Simulation summary

Calculations on orthorhombic GeZrO₄ (Pmmn) with LDA yield a unit-cell volume of 122.6 Å³ and a number of atoms in the cell of 12.

Calculations on CsSc2W6Si6N18 (Amm2) with r2SCAN yield a volume of the unit cell of 1655 Å³ and a number of formula units Z of 4.

With PBE, we obtain for tetragonal CdZnTe₂ (I4̄2d) a unit cell volume of 522.9 Å³, a number of atoms in the cell of 16 and a volume per atom of 32.68 Å³.

Calculations on tetragonal Li₂BaHfS₄ (I4̄2m) with r2SCAN yield a conventional cell volume of 384.8 Å³ and a number of formula units Z of 2.

With r2SCAN, we obtain for monoclinic HfZnGa₂ (C2/m) a unit cell volume (Z = 2) of 129.2 Å³.

With r2SCAN, we obtain for monoclinic La₂NiAu₂ (C2/m) a unit-cell volume (Z = 4) of 484.2 Å³.

With B3LYP, we obtain for rhombohedral Ba₂LaTaO₆ (R3̄) a conventional cell volume (hexagonal axes, 30 atoms) of 498.0 Å³.

With r2SCAN, we obtain for monoclinic KTl₂InF₄ (Pm) a unit cell volume of 169.5 Å³, a number of atoms in the cell of 8 and a volume per atom of 21.19 Å³.

With SevenNet-0 (machine-learned potential), we obtain for tetragonal Ba₂Zn₇Al (P4̄m2) a cell volume V of 225.8 Å³ and a number of formula units Z of 1.

Calculations on tetragonal SrAu₂ZnSn (I4̄m2) with PET-MAD-S 1.6 (machine-learned potential) yield a volume of the unit cell of 232.8 Å³ and a number of formula units Z of 2.

Calculations on monoclinic Sc₂VC₂ (C2/c) with r2SCAN yield a cell volume (20 atoms) of 271.5 Å³ and a volume per atom of 13.58 Å³.

With PET-OMat-S (machine-learned potential), we obtain for trigonal Ta₂NbRh₉ (P3̄m1) a volume of the unit cell of 177.2 Å³ and a number of atoms in the cell of 12.